strontium calcium arsenide Sr2Ca3As4 in #14 by r2SCAN+rVV10 → elastic constant (C11) 81.1 GPa, elastic constant (C12) 22.4 GPa, elastic constant (C13) 29.2 GPa, elastic constant (C22) 94.2 GPa, elastic constant (C23) 31.6 GPa, elastic constant (C33) 100 GPa
hafnium tin telluride HfSnTe3 in #70, (111) surface plane by r2SCAN → surface ionization energy 5.13 eV
strontium aluminum carbide SrAl2C2 in #164 by r2SCAN → bulk modulus 122 GPa
CsRe3O6F10 in #2 by r2SCAN → field gradient Vzz (Cs) -2.49 ×10²¹ V/m², field gradient's asymmetry (Cs) 0.50, quadrupole coupling size (Cs) 0.207 MHz, highest NQR line (Cs) 0.043 MHz
RuNi2Al3 intermetallic in #123 by PBEsol → volume 12.3 Å³/atom
TiCoAl in Cmcm, (010) surface, 10.4 Å film by LDA → density of states within about 0.2 eV of the Fermi level 0.999 states/eV per atom
copper nickel telluride CuNi5Te8 in #216 by r2SCAN → calculated band gap 0.00 eV
Al2Sn(BO3)2F2 in #141, Cl atom occupying an O lattice site, Wyckoff site 32i, x = 0.1, y = 0.13, z = 0.72 by r2SCAN with HSE06 band edges → zero phonon line (hole capture at charge 0) 3.65 eV, relaxation energy (hole capture at charge 0) 1.67 eV, mean phonon energy (hole capture at charge 0) 54 meV, classical barrier to nonradiative capture (hole capture at charge 0) 0.58 eV, emission peak if radiative (hole capture at charge 0) 1.98 eV, emission width at 300 K (hole capture at charge 0) 0.80 eV
ordered W0.5Mo0.5O2(011) slab in #2 by r2SCAN → work function 4.51 eV
ordered RhSb0.5As0.5 in #26 by r2SCAN → permittivity at 633 nm (ε1) 7.8, permittivity at 633 nm (ε2) 22
TmYO2(CN2) in #156 by r2SCAN shifted to the HSE06 gap → refractive index at 589 nm (across c) 1.85, refractive index at 589 nm (along c) 2.21
neodymium bismuth oxide Nd10Bi5O11 in #87 by r2SCAN+rVV10 → energy of formation -2.83 eV/atom
C6H6Br2 in #154 by r2SCAN+rVV10 → mean electron mass 2.40 m_e
GdYO2Te in #107 by r2SCAN → mean Bader charge (Gd) 2.03 e, mean Bader charge (Y) 2.14 e, mean Bader charge (O) -1.40 e, mean Bader charge (Te) -1.36 e
Li7O2I3 in I4/mmm by r2SCAN → calculated smallest direct gap 4.957 eV
ordered In0.8Al0.2As in #119, cell parameters taken from In4AlP5 by PBEsol → calculated smallest direct gap 0.556 eV
Sr2Ir3PtGa4 intermetallic in #115, Ir-193 Moessbauer spectrometry by r2SCAN → mean isomer shift against Ir metal 0.62 mm/s
scandium lead nitride Sc4Pb2N in #139 by r2SCAN → resistivity times mean free path along worst axis 34.1 ×10⁻¹⁶ Ω m², spin polarisation of current 26 %
G-phase Ti6Ni7Al16(100) slab, terminated by a half layer of Ni over Ti by r2SCAN → outer atoms move out from slab middle (Ni) -0.49 Å
Ir3Zn intermetallic in #44 by the bands' velocities (r2SCAN, with PBEsol's spin-orbit correction) → plasma energy in r2SCAN 5.16 eV
lithium gallium aluminum oxide Li2GaAlO4 in #82 by M06 → calculated band gap 6.75 eV
Ca2FeAsO6 in #99 by r2SCAN+U → mean Bader basin volume (Ca) 12.2 Å³, mean Bader basin volume (Fe) 8.1 Å³, mean Bader basin volume (As) 6.5 Å³, mean Bader basin volume (O) 13.4 Å³
MgAs2 in I4122, at 2 GPa by r2SCAN → volume 23.1 Å³/atom
non-crystalline Ga40O60 (at.%), N atom occupying an O site by HSE06 (remark: this method missed its lab check; a learned potential made the glass) → standard deviation over sites of the vertical level above valence band (charge 0 to -1) 0.23 eV